First-principles data

Calculations on GaSrSbO (space group P63mc, hexagonal) with r²SCAN+rVV10 yield a volume of the unit cell of 187.0 Å³, a number of atoms in the cell of 8 and a volume per atom of 23.37 Å³.